First-principles data

Q: What does r²SCAN+rVV10 give for P63/mmc Pt2B(0001) on Pm-3m Cu3Au(111)?
A: The ideal work of separation is 3.73 J/m^2 and the closest atomic contact across the interface is 2.59 Å.

Task: estimate the r²SCAN+rVV10 result for Ag2Zn(CO3)2 (space group R-3).
Answer: rigidity modulus 22 GPa and Young's modulus (Y) 61 GPa

Task: estimate the hybrid DFT (HSE06) result for a hydrogen interstitial in monoclinic CuMgInTe3 (space group Cm, #8).
Answer: (+1/−1) CTL above the VBM 0.67 eV and (+1/−1) CTL below the CBM 0.75 eV

Q: What does DFT (r2SCAN) give for hexagonal Y2MgAl3 (space group P63/mmc, #194)?
A: The V_zz(Y) is 3.75 ×10²¹ V/m², the yttrium electric field gradient (EFG) asymmetry parameter is 0.00, the V_zz(Mg) is 0.51 ×10²¹ V/m², the magnesium electric field gradient (EFG) asymmetry parameter is 0.00, the Mg NQCC (absolute value) is 2.44 MHz and the frequency of the uppermost Mg NQR line is 0.732 MHz.

Task: estimate the r²SCAN+U result for BiCr2GeO8 (space group Cmmm).
Answer: Ge–O nearest-neighbor distance 1.88 Å, Cr–O nearest-neighbor distance 1.92 Å and Bi–O nearest-neighbor distance 2.05 Å

Q: What does r²SCAN+rVV10 with HSE06 band edges give for Mg on Cu's site in AgCu2NbSe4 (space group P-42m) (remark: further charges may be stable)?
A: The number of unpaired electrons in the +1 charge state is 0.00 and the number of unpaired electrons in the 0 charge state is 1.

Q: What does DFT (r2SCAN) give for tetragonal K2SrSnTe4 (space group I-42m, #121) (remark: doubtful)?
A: The ε_∞ (isotropic average) is 5.927 and the n_avg (long-wavelength limit, mean over directions) is 2.434.

Q: What does DFT (r2SCAN) give for YTaFe2 (space group P4/mmm)?
A: The imaginary part of the interband dielectric function at 3 eV is 15 and the imaginary part of the interband dielectric function at 5 eV is 10.

Task: estimate the DFT (r2SCAN) result for the hexagonal Sc3Ni2Zn3 (10-10) surface (space group P-62m, #189) (Zn-terminated, with Ni beneath).
Answer: workfunction 4.14 eV

Task: estimate the DFT (r2SCAN) result for tetragonal Hf2TaAu (space group P4/mmm, #123).
Answer: Hf–Ta nearest-neighbor distance 2.94 Å and Hf–Au nearest-neighbor distance 2.96 Å

Task: estimate the r²SCAN+rVV10 with HSE06 band edges result for monolayer Bi2Se3 on ZrTe2 (remark: this method failed a lab check: a barrier's change between two contacts, against spectra).
Answer: Schottky barrier height for holes 1.27 eV

Q: What does r²SCAN+rVV10 give for monoclinic WTlOCl4 (space group C2/m, #12) (remark: doubtful: the cells may be in different spin or electronic states, so their differences needn't come from the stated change)?
A: The mean first-shell distance ⟨R⟩ for the W site is 1.894 Å.